Simulation summary

TaCoNi2 [Amm2] was studied in SevenNet-l3i5 (machine-learned potential), where its cell volume V equals 194.3 Å³, its number of atoms in the cell equals 16 and its volume per atom equals 12.15 Å³.

orthorhombic Fe14GaAl [No. 65] was studied in DFT (r2SCAN), where its cell volume V (32 atoms) equals 381.4 Å³.

cubic In3TaS4 [No. 217] was studied in DFT (r2SCAN), where its cell volume V equals 446.1 Å³ and its number of atoms in the cell equals 16.

rhombohedral Hf2CS [No. 160] was studied in OFR2, where its cell volume V (hexagonal axes) equals 175.1 Å³ and its number of formula units Z equals 3.

Within revTPSS, tetragonal Hf2TaNbGe2 [No. 115] is found to have a cell volume V of 108.1 Å³, a number of formula units Z of 1 and a volume per atom of 18.01 Å³.

Within OFR2, cubic Sr8IrRu3 [No. 221] is found to have a cell volume V of 369.2 Å³ and a number of atoms in the cell of 12.

monoclinic La2O2(SO4) [No. 15] was studied in hybrid DFT (HSE06), where its cell volume V (36 atoms) equals 495.4 Å³.

hexagonal Pd2BiTe [No. 187] was studied in hybrid DFT (HSE06), where its cell volume V (Z = 1) equals 87.60 Å³.

cubic K3ScI6 [No. 225] was studied in DFT (PBE), where its cell volume V equals 1936 Å³, its number of atoms in the cell equals 40 and its volume per atom equals 48.39 Å³.

Within r²SCAN+SOC, monoclinic CsKH2S2 [No. 6] is found to have a cell volume V of 166.3 Å³ and a number of formula units Z of 1.

Ga5P4Sb [Cm] was studied in hybrid DFT (HSE06), where its cell volume V equals 437.6 Å³, its number of atoms in the cell equals 20 and its volume per atom equals 21.88 Å³.

Within LAK, Ba3InS4Cl [I4/mcm] is found to have a cell volume V (36 atoms) of 1055 Å³.